DFT results

Hf$_3$ZrO$_8$ [I$\bar{4}$2m, No. 121] was studied in rVV10+U, where its conventional cell volume (24 atoms) equals 277.3 Å³ and its volume per atom equals 11.55 Å³.
Sr$_2$NiGe [R3m, No. 160] was studied in PBEsol, where its conventional cell volume (hexagonal axes) equals 365.3 Å³ and its number of atoms in the cell equals 12.